Calculated properties

- GaAlI4 in P21/c: HSE06 unit-cell volume 1115 Å³, number of formula units Z 4